{"formula": "WMo₂TaO₈", "sg": "#10", "xc": "PBEsol+DMFT", "electronic specific-heat coefficient γ [mJ/(mol K²)]": 22.74}
{"formula": "CaIrInGa", "sg": "#36", "xc": "r²SCAN", "energy above the convex hull [meV atom⁻¹]": 51, "atomization energy per atom [eV/atom]": 4.20, "DOS at the Fermi level [per eV per atom]": 0.50, "Sommerfeld constant without mass enhancement [mJ/(mol K²)]": 4.68, "calculated density [g cm⁻³]": 8.37, "spin-orbit-corrected formation energy per atom [eV/atom]": -0.577}
{"formula": "Pb2P3O10", "sg": "Cm", "xc": "r²SCAN", "energy above the convex hull [meV atom⁻¹]": 64, "atomization energy per atom [eV/atom]": 4.98, "DOS at the Fermi level [per eV per atom]": 0.32, "Sommerfeld constant without mass enhancement [mJ/(mol K²)]": 11.4, "calculated density [g cm⁻³]": 5.55, "spin-orbit-corrected formation energy per atom [eV/atom]": -1.987}
{"formula": "Rh₃Te₄", "sg": "#166", "xc": "PBEsol+DMFT", "electronic specific-heat coefficient γ [mJ/(mol K²)]": 14.714}
{"formula": "MnSc₂SnO₆", "sg": "#146", "xc": "r2SCAN+U", "S_vib(50 K) [J/(mol K)]": 7, "S_vib(100 K) [J/(mol K)]": 36, "S_vib(200 K) [J/(mol K)]": 112, "S_vib(298 K) [J/(mol K)]": 181, "S_vib(600 K) [J/(mol K)]": 333, "S_vib(1000 K) [J/(mol K)]": 455}
{"formula": "TiMnNiAl", "sg": "F-43m", "xc": "PBEsol+DMFT", "electronic specific-heat coefficient γ [mJ/(mol K²)]": 2.612}
{"formula": "silver nickelate (AgNiO2)", "case": "slab cut parallel to the (001) plane, thickness ≈ 7 Å, indices referred to the ordered cell", "xc": "PBEsol+DMFT", "electronic specific-heat coefficient γ [mJ/(mol K²)]": 22.508}
{"formula": "WTiO₄", "sg": "#18", "xc": "PBEsol+DMFT", "electronic specific-heat coefficient γ [mJ/(mol K²)]": 4.920}